Calculated properties

Compound & Symmetry & Functional & Result \\
\hline
tetragonal LaIrGa₃ & I4mm, No. 107 & DFT (r2SCAN) & lowest zone-centre optic mode frequency (negative when imaginary) 62.02 1/cm \\
tetragonal SrAuZnSn₂ & I4̄m2, No. 119 & DFT (r2SCAN) & λ_dip (reflectance) 390 nm; reflectivity at the dip wavelength 55 % \\